First-principles data

the RPA on the volume (on r2SCAN's orbitals) gives trigonal Mg$_5$O$_6$H$_2$ [P$\bar{3}$m1] an equilibrium volume V$_0$ within the random phase approximation (RPA) of 8.84 Å3/atom. the RPA on the volume (on r2SCAN's orbitals) gives monoclinic AuSbTe [C2/c] an equilibrium volume V$_0$ within the random phase approximation (RPA) of 27.33 Å3/atom. the RPA on the volume (on r2SCAN's orbitals) predicts that rhombohedral Al$_{10}$MgO$_{16}$ [R3m] has an equilibrium volume V$_0$ within the random phase approximation (RPA) of 9.40 Å3/atom.